We ran r²SCAN on zinc-blende InSb (space group F-43m) (-2% uniaxial strain along [110]) and found that its minimum optical phonon frequency ω$_{min}$ at the Γ point (imaginary modes negative) is 174.5 cm⁻¹, its direction-averaged lattice contribution to the thermal conductivity at 300 K is 16.22 W m⁻¹ K⁻¹ and its mean phonon thermal conductivity κ$_{ph}$ at 300 K, excluding phonon-isotope scattering is 16.33 W m⁻¹ K⁻¹. In the lab, unstrained InSb (zincblende, F-43m) shows a thermal conductivity of 17 W/(m K) (298 K).